When IrInO4 (I41md) is calculated with r²SCAN, the calculated band-gap energy is 0.00 eV.
When a random alloy of V0.5Ti0.5O2 (Pnma) is calculated with HSE06, the calculated band-gap energy is 2.44 eV.
When AlAsO4 (F-43m) is calculated with evGW0@PBEsol, the calculated band-gap energy is 8.55 eV.
We ran DD-RSH-CAM on Sr3OSe2 (P-3m1) and found that its calculated band-gap energy is 3.56 eV.
When ThRb3F7 (Cm) is calculated with HSE06, the calculated band-gap energy is 8.02 eV.
We ran WC on Li2AgAsSeS3 (Cm) and found that its calculated band-gap energy is 1.09 eV.
When tetragonal LaOCl (P4/nmm) is calculated with optB86b-vdW, the calculated band-gap energy is 3.98 eV.
When Pd3MgK2F12 (C2/m) is calculated with HSE06, the calculated band-gap energy is 0.00 eV.